Computed values

Formula	Space group	Theory	Result
In₄BiSb₃	P4̄3m	vdW-DF2	unit cell volume (Z = 1) 328.8 Å³; volume per atom 41.10 Å³
L12 Pt₃Sn	Pm3̄m	MACE-MPA-0 (machine-learned potential)	unit cell volume 66.82 Å³; number of formula units Z 1; volume per atom 16.71 Å³
AgSbS₂	P2/c	r²SCAN	unit cell volume (Z = 4) 356.3 Å³
HfPbO₄	Cmmm	LDA	volume of the unit cell 154.5 Å³; number of formula units Z 2
Y₂ScIr	P2₁/c	GGA-PBE	cell volume V (Z = 4) 404.3 Å³
Mo₄Se₂STe₅	Cm	LDA	volume of the conventional unit cell 530.9 Å³; number of atoms in the cell 24
ZnNiGe₂O₆	C2/c	r2SCAN+U	unit-cell volume (40 atoms) 438.4 Å³
NdPa₂O₆	P3̄m1	HSE	volume of the unit cell (9 atoms) 123.2 Å³
La3CBr5	C2/c	r2SCAN+rVV10	cell volume 2154 Å³; number of formula units Z 8
Pt₅Au	P4/mmm	GGA-PBEsol	cell volume V 92.08 Å³; number of atoms in the cell 6
Y₂AgO₂	I4/mmm	HSE	cell volume 183.3 Å³; number of formula units Z 2
Ca₂Sc₃Se₆	C2/m	r²SCAN	unit cell volume 536.7 Å³; number of atoms in the cell 22
MgHg₂Cd₂S₅	Imm2	HSE	unit cell volume (20 atoms) 501.6 Å³
MnFe₃Co₂	Cmmm	r²SCAN	unit cell volume (Z = 2) 140.2 Å³; volume per atom 11.68 Å³
Ca₇GeN₆	Pbcn	r²SCAN	unit cell volume 871.9 Å³; number of formula units Z 4
InGa6P4Sb3	Cm	r²SCAN	unit-cell volume (Z = 2) 681.7 Å³